{"compound": "BaGaSi", "space_group": "P-6m2", "method": "DFT (r2SCAN)", "theoretical density [g/cm^3]": 4.87, "cohesive energy Ec [eV/atom]": 3.74, "density of states at the Fermi level [per eV per atom]": 0.40}
{"compound": "LuPtY2", "space_group": "Pnma", "method": "DFT (r2SCAN)", "theoretical density [g/cm^3]": 8.32, "signed distance to the hull of all other phases (positive above) [meV/atom]": 35, "cohesive energy Ec [eV/atom]": 5.31, "density of states at the Fermi level [per eV per atom]": 1.00}
{"compound": "Ni3P4Ru3Sc", "space_group": "Amm2", "method": "DFT (PBEsol)", "theoretical density [g/cm^3]": 7.75, "density of states at the Fermi level [per eV per atom]": 0.43}
{"compound": "Cs2Po", "space_group": "Fm-3m", "method": "r²SCAN+rVV10", "theoretical density [g/cm^3]": 4.27, "signed distance to the hull of all other phases (positive above) [meV/atom]": 25, "cohesive energy Ec [eV/atom]": 2.44}
{"compound": "CrO4Sr", "space_group": "P21/m", "system": "no spin", "method": "r²SCAN+rVV10", "theoretical density [g/cm^3]": 3.95, "cohesive energy Ec [eV/atom]": 5.39, "experiment": "CrO4Sr (monoclinic, P21/c): density = 3.84 g/cm³"}
{"compound": "KO5SiTa", "space_group": "P41", "method": "DFT (r2SCAN)", "theoretical density [g/cm^3]": 4.56, "signed distance to the hull of all other phases (positive above) [meV/atom]": 18, "cohesive energy Ec [eV/atom]": 6.43}
{"compound": "KTh2Te6", "space_group": "Amm2", "method": "r²SCAN+rVV10", "theoretical density [g/cm^3]": 6.57, "signed distance to the hull of all other phases (positive above) [meV/atom]": -33, "cohesive energy Ec [eV/atom]": 4.49, "density of states at the Fermi level [per eV per atom]": 0.09}
{"compound": "LiRhS2", "space_group": "P-3m1", "method": "DFT (r2SCAN)", "theoretical density [g/cm^3]": 4.58, "signed distance to the hull of all other phases (positive above) [meV/atom]": -13}
{"compound": "TlLaHf2S6", "space_group": "Pmn21", "method": "r²SCAN+rVV10", "theoretical density [g/cm^3]": 6.49, "signed distance to the hull of all other phases (positive above) [meV/atom]": 0, "cohesive energy Ec [eV/atom]": 5.66}
{"compound": "Li4PrSb3Zn", "space_group": "R3m", "method": "r²SCAN+rVV10", "theoretical density [g/cm^3]": 4.90, "signed distance to the hull of all other phases (positive above) [meV/atom]": 31}
{"compound": "CaZnBeN2", "space_group": "P3m1", "method": "DFT (r2SCAN)", "theoretical density [g/cm^3]": 4.32, "signed distance to the hull of all other phases (positive above) [meV/atom]": 194, "cohesive energy Ec [eV/atom]": 4.10}
{"compound": "Br6HfPb", "space_group": "P-31c", "method": "r²SCAN+rVV10", "theoretical density [g/cm^3]": 5.55, "signed distance to the hull of all other phases (positive above) [meV/atom]": 26, "cohesive energy Ec [eV/atom]": 3.69}